Formula	Space group	Theory	Result
ScMgPtGa	F-43m, no. 216	DFT-r2SCAN	volume of the conventional unit cell 275.4 Å³; number of formula units Z 4
BrCl	Cmcm, no. 63	rVV10	unit-cell volume (8 atoms) 227.8 Å³